compound & symmetry & system & functional & Os IS (vs. 189Ir source) [mm/s] \\
\hline
Tb4OsBr4 & C2/c & 189Os Mössbauer spectrum & r²SCAN+rVV10 & -1.53 \\